SbO(AsO4) (P212121), Si on As's site
functional: r2SCAN with HSE06 band edges
remark: further charges may be stable
zero-phonon energy for electron capture at a centre of charge 0: 2.44 eV
lattice relaxation energy for electron capture by the 0 charge state: 1.33 eV
⟨ħω⟩ (e⁻ capture, initial q = 0): 68 meV
lower bound on the Huang–Rhys factor S for electron capture in charge state 0: 19.4
configuration-coordinate crossing-point barrier for electron capture by the 0 charge state: 0.23 eV
emission peak energy for radiative electron capture in charge state 0: 1.11 eV

Sr4Bi2O (No. 139), Bi vacancy (V_Bi)
functional: r2SCAN+rVV10 with HSE06 band edges
remark: By its imaginary polar vibration the perfect crystal would distort at 0 K, and these numbers are for the undistorted form
zero-phonon energy for electron capture at a centre of charge +2: 0.94 eV
lattice relaxation energy for electron capture by the +2 charge state: 0.43 eV
⟨ħω⟩ (e⁻ capture, initial q = +2): 21 meV
lower bound on the Huang–Rhys factor S for electron capture in charge state +2: 20.3
configuration-coordinate crossing-point barrier for electron capture by the +2 charge state: 0.15 eV
emission peak energy for radiative electron capture in charge state +2: 0.50 eV

MgSnAsP (I212121), O on P's site
functional: r2SCAN+rVV10 with HSE06 band edges
zero-phonon energy for hole capture at a centre of charge -1: 0.93 eV
lattice reorganization energy λ (h⁺ capture, initial q = -1): 0.39 eV
mean phonon energy ħω for hole capture at q = -1: 22 meV
lower limit of the Huang-Rhys parameter for hole capture at q = -1: 17.6
classical barrier for nonradiative hole capture in charge state -1: 0.19 eV
luminescence band maximum for radiative capture of a hole by the defect with charge -1: 0.54 eV

ordered Mg0.5Cd0.25Zn0.25S (No. 121), Zn vacancy (V_Zn)
functional: r2SCAN with HSE06 band edges
remark: further charges may be stable
zero-phonon energy for electron capture at a centre of charge -1: 1.51 eV
lattice relaxation energy for electron capture by the -1 charge state: 0.55 eV
⟨ħω⟩ (e⁻ capture, initial q = -1): 31 meV
lower bound on the Huang–Rhys factor S for electron capture in charge state -1: 18.0
configuration-coordinate crossing-point barrier for electron capture by the -1 charge state: 0.41 eV
emission peak energy for radiative electron capture in charge state -1: 0.96 eV

As2SeS2 (No. 14), Sn on the As site (Sn_As), site 4e at 0.29 0.67 0.98
functional: r2SCAN+rVV10 with HSE06 band edges
zero-phonon energy for electron capture at a centre of charge 0: 1.04 eV
lattice relaxation energy for electron capture by the 0 charge state: 0.25 eV
⟨ħω⟩ (e⁻ capture, initial q = 0): 28 meV
lower bound on the Huang–Rhys factor S for electron capture in charge state 0: 8.9
configuration-coordinate crossing-point barrier for electron capture by the 0 charge state: 0.65 eV
emission peak energy for radiative electron capture in charge state 0: 0.80 eV

B-Ta2O5, interstitial Si atom (Si_i)
functional: r2SCAN with HSE06 band edges
remark: further charges may be stable
zero-phonon energy for hole capture at a centre of charge +3: 3.70 eV
lattice reorganization energy λ (h⁺ capture, initial q = +3): 0.97 eV
mean phonon energy ħω for hole capture at q = +3: 79 meV
lower limit of the Huang-Rhys parameter for hole capture at q = +3: 12.2
classical barrier for nonradiative hole capture in charge state +3: 1.93 eV
luminescence band maximum for radiative capture of a hole by the defect with charge +3: 2.73 eV

AuInS (No. 14), S-on-In antisite defect (S_In)
functional: r2SCAN with HSE06 band edges
zero-phonon energy for hole capture at a centre of charge 0: 0.70 eV
lattice reorganization energy λ (h⁺ capture, initial q = 0): 0.39 eV
mean phonon energy ħω for hole capture at q = 0: 8 meV
lower limit of the Huang-Rhys parameter for hole capture at q = 0: 46.8
classical barrier for nonradiative hole capture in charge state 0: 0.06 eV

Pb5O4(SO4) (No. 14), interstitial Cu atom (Cu_i)
functional: r2SCAN with HSE06 band edges
zero-phonon energy for electron capture at a centre of charge +2: 2.63 eV
lattice relaxation energy for electron capture by the +2 charge state: 1.47 eV
⟨ħω⟩ (e⁻ capture, initial q = +2): 38 meV
configuration-coordinate crossing-point barrier for electron capture by the +2 charge state: 0.23 eV
emission peak energy for radiative electron capture in charge state +2: 1.17 eV
PL FWHM (300 K, electron capture, initial charge +2): 0.70 eV

K8At5Br3 (No. 166), K vacancy (V_K), site 18h at 0.16 0.84 0.59
functional: r2SCAN+rVV10 with HSE06 band edges
zero-phonon energy for electron capture at a centre of charge 0: 2.39 eV
lattice relaxation energy for electron capture by the 0 charge state: 1.13 eV
⟨ħω⟩ (e⁻ capture, initial q = 0): 11 meV
lower bound on the Huang–Rhys factor S for electron capture in charge state 0: 100.8
configuration-coordinate crossing-point barrier for electron capture by the 0 charge state: 0.35 eV
emission peak energy for radiative electron capture in charge state 0: 1.26 eV

Y6WO12 (No. 148), interstitial H atom (H_i)
functional: r2SCAN with HSE06 band edges
zero-phonon energy for hole capture at a centre of charge -1: 3.35 eV
lattice reorganization energy λ (h⁺ capture, initial q = -1): 2.54 eV

4H-SiC, vanadium on the C site, site 2a at 0 0 0.19
functional: hybrid DFT (HSE06)
zero-phonon energy for hole capture at a centre of charge 0: 1.82 eV
lattice reorganization energy λ (h⁺ capture, initial q = 0): 0.31 eV
mean phonon energy ħω for hole capture at q = 0: 80 meV
lower limit of the Huang-Rhys parameter for hole capture at q = 0: 3.8
classical barrier for nonradiative hole capture in charge state 0: 1.85 eV

cubic Mg3P2, Sc on the Mg site (Sc_Mg)
functional: r2SCAN with HSE06 band edges
remark: further charges may be stable
zero-phonon energy for hole capture at a centre of charge 0: 2.05 eV
lattice reorganization energy λ (h⁺ capture, initial q = 0): 0.17 eV
luminescence band maximum for radiative capture of a hole by the defect with charge 0: 1.89 eV
300 K emission peak width (FWHM) for capture of a VBM hole by the 0 charge state: 0.22 eV